Simulation summary

Compound & Symmetry & Theory & Result \\
\hline
MgMnTe$_{2}$ & P$\bar{4}$m2 & r2SCAN+rVV10 & vibrational Helmholtz free energy at 50 K 25 meV/atom; vibrational Helmholtz free energy at 100 K 19 meV/atom; vibrational Helmholtz free energy at 200 K -7 meV/atom; vibrational Helmholtz free energy at 298 K -44 meV/atom; vibrational Helmholtz free energy at 600 K -200 meV/atom; vibrational Helmholtz free energy at 1000 K -466 meV/atom \\
LaIr$_{2}$B$_{2}$ & Fddd & r2SCAN meta-GGA & vibrational Helmholtz free energy at 50 K 52 meV/atom; vibrational Helmholtz free energy at 100 K 49 meV/atom; vibrational Helmholtz free energy at 200 K 33 meV/atom; vibrational Helmholtz free energy at 298 K 9 meV/atom; vibrational Helmholtz free energy at 600 K -104 meV/atom; vibrational Helmholtz free energy at 1000 K -310 meV/atom \\
KLiN$_{2}$H$_{4}$S$_{2}$O$_{6}$ & P2$_{1}$ & r2SCAN meta-GGA & vibrational Helmholtz free energy at 50 K 150 meV/atom; vibrational Helmholtz free energy at 100 K 148 meV/atom; vibrational Helmholtz free energy at 200 K 139 meV/atom; vibrational Helmholtz free energy at 298 K 125 meV/atom; vibrational Helmholtz free energy at 600 K 56 meV/atom; vibrational Helmholtz free energy at 1000 K -81 meV/atom \\
CoSbS & P2$_{1}$3 & r2SCAN meta-GGA & vibrational Helmholtz free energy at 50 K 42 meV/atom; vibrational Helmholtz free energy at 100 K 40 meV/atom; vibrational Helmholtz free energy at 200 K 27 meV/atom; vibrational Helmholtz free energy at 298 K 5 meV/atom; vibrational Helmholtz free energy at 600 K -105 meV/atom; vibrational Helmholtz free energy at 1000 K -309 meV/atom \\
double perovskite NaLa$_{2}$OsO$_{6}$ & - & r2SCAN meta-GGA & vibrational Helmholtz free energy at 50 K 57 meV/atom; vibrational Helmholtz free energy at 100 K 55 meV/atom; vibrational Helmholtz free energy at 200 K 44 meV/atom; vibrational Helmholtz free energy at 298 K 24 meV/atom; vibrational Helmholtz free energy at 600 K -73 meV/atom; vibrational Helmholtz free energy at 1000 K -259 meV/atom \\
CuZnRhF6 & P42nm & r2SCAN meta-GGA & vibrational Helmholtz free energy at 50 K 47 meV/atom; vibrational Helmholtz free energy at 100 K 44 meV/atom; vibrational Helmholtz free energy at 200 K 31 meV/atom; vibrational Helmholtz free energy at 298 K 9 meV/atom; vibrational Helmholtz free energy at 600 K -100 meV/atom; vibrational Helmholtz free energy at 1000 K -301 meV/atom \\
WO$_{3}$ & P2$_{1}$2$_{1}$2$_{1}$ & r2SCAN meta-GGA & vibrational Helmholtz free energy at 50 K 75 meV/atom; vibrational Helmholtz free energy at 100 K 74 meV/atom; vibrational Helmholtz free energy at 200 K 65 meV/atom; vibrational Helmholtz free energy at 298 K 49 meV/atom; vibrational Helmholtz free energy at 600 K -34 meV/atom; vibrational Helmholtz free energy at 1000 K -198 meV/atom \\
Zn$_{2}$TeSe & Cm & r2SCAN+rVV10 & vibrational Helmholtz free energy at 50 K 25 meV/atom; vibrational Helmholtz free energy at 100 K 20 meV/atom; vibrational Helmholtz free energy at 298 K -38 meV/atom; vibrational Helmholtz free energy at 600 K -188 meV/atom; vibrational Helmholtz free energy at 1000 K -447 meV/atom \\
KCuNpS$_{3}$ & Cmcm & r2SCAN meta-GGA & vibrational Helmholtz free energy at 50 K 31 meV/atom; vibrational Helmholtz free energy at 100 K 27 meV/atom; vibrational Helmholtz free energy at 200 K 8 meV/atom; vibrational Helmholtz free energy at 298 K -23 meV/atom; vibrational Helmholtz free energy at 600 K -158 meV/atom; vibrational Helmholtz free energy at 1000 K -397 meV/atom \\
TlCl & Cmcm & r2SCAN+rVV10 & vibrational Helmholtz free energy at 50 K 11 meV/atom; vibrational Helmholtz free energy at 100 K 0.0 meV/atom; vibrational Helmholtz free energy at 200 K -38 meV/atom; vibrational Helmholtz free energy at 298 K -88 meV/atom; vibrational Helmholtz free energy at 600 K -287 meV/atom; vibrational Helmholtz free energy at 1000 K -610 meV/atom \\
Cs$_{2}$MnSe$_{2}$ & Ibam & r2SCAN+rVV10 & vibrational Helmholtz free energy at 50 K 17 meV/atom; vibrational Helmholtz free energy at 100 K 8 meV/atom; vibrational Helmholtz free energy at 200 K -24 meV/atom; vibrational Helmholtz free energy at 298 K -68 meV/atom; vibrational Helmholtz free energy at 600 K -248 meV/atom; vibrational Helmholtz free energy at 1000 K -545 meV/atom \\
Sc$_{2}$CO & R$\bar{3}$m & r2SCAN meta-GGA & vibrational Helmholtz free energy at 50 K 66 meV/atom; vibrational Helmholtz free energy at 100 K 66 meV/atom; vibrational Helmholtz free energy at 200 K 59 meV/atom; vibrational Helmholtz free energy at 298 K 46 meV/atom; vibrational Helmholtz free energy at 600 K -32 meV/atom; vibrational Helmholtz free energy at 1000 K -192 meV/atom \\
Mg$_{2}$ZnF$_{6}$ & Pnnm & r2SCAN meta-GGA & vibrational Helmholtz free energy at 50 K 56 meV/atom; vibrational Helmholtz free energy at 100 K 55 meV/atom; vibrational Helmholtz free energy at 200 K 46 meV/atom; vibrational Helmholtz free energy at 298 K 28 meV/atom; vibrational Helmholtz free energy at 600 K -63 meV/atom; vibrational Helmholtz free energy at 1000 K -242 meV/atom \\
CaF2-type CoSi$_{2}$ & - & r2SCAN meta-GGA & vibrational Helmholtz free energy at 50 K 54 meV/atom; vibrational Helmholtz free energy at 100 K 53 meV/atom; vibrational Helmholtz free energy at 200 K 45 meV/atom; vibrational Helmholtz free energy at 298 K 29 meV/atom; vibrational Helmholtz free energy at 600 K -61 meV/atom; vibrational Helmholtz free energy at 1000 K -238 meV/atom \\
1T-TiTe$_{2}$ & - & r2SCAN+rVV10 & vibrational Helmholtz free energy at 50 K 24 meV/atom; vibrational Helmholtz free energy at 100 K 19 meV/atom; vibrational Helmholtz free energy at 200 K -5 meV/atom; vibrational Helmholtz free energy at 298 K -40 meV/atom; vibrational Helmholtz free energy at 600 K -191 meV/atom; vibrational Helmholtz free energy at 1000 K -452 meV/atom \\
pyrite-type MnS$_{2}$ & - & r2SCAN meta-GGA & vibrational Helmholtz free energy at 50 K 39 meV/atom; vibrational Helmholtz free energy at 100 K 37 meV/atom; vibrational Helmholtz free energy at 200 K 22 meV/atom; vibrational Helmholtz free energy at 298 K -3 meV/atom; vibrational Helmholtz free energy at 600 K -121 meV/atom; vibrational Helmholtz free energy at 1000 K -337 meV/atom \\